Calculated properties

Ti₆BSb₂ in P6̄2m was studied in r²SCAN, where its formation enthalpy equals -0.6 eV per atom. Within r2SCAN+rVV10, Ni4AgGa in Cmmm is found to have a formation enthalpy of 0.0 eV per atom. Within r2SCAN+U, Np₂Li₆O₇ in P1̄ is found to have a formation enthalpy of -2.6 eV per atom. Sn₂AlLa₅ in I4/mcm was studied in r²SCAN, where its formation enthalpy equals -0.6 eV per atom. ZrHf₇C₃N₅ in P3m1 was studied in HSE, where its formation enthalpy equals -1.4 eV per atom. AuPtNb₂ in I4/mmm was studied in N12, where its formation enthalpy equals -0.3 eV per atom. Ru7Ir3 in P-6m2 was studied in SOGGA (remark: doubtful: it includes the strain energy of another functional's geometry), where its formation enthalpy equals 0.0 eV per atom. SnSr₂SbP in P2₁/m was studied in r2SCAN+rVV10, where its formation enthalpy equals -0.9 eV per atom. Within r2SCAN+rVV10, ordered CdTe₀.₂₅S₀.₇₅ in Pmn2₁ is found to have a formation enthalpy of -0.7 eV per atom. Ti2SiGe3 in C2 was studied in SCAN (remark: doubtful: it includes the strain energy of another functional's geometry), where its formation enthalpy equals -0.5 eV per atom. Within r2SCAN+U, β-Ni₂P₂O₇ is found to have a formation enthalpy of -2.1 eV per atom. Hf2NbSi in P4/mmm was studied in MS-B86bl, where its formation enthalpy equals -0.3 eV per atom.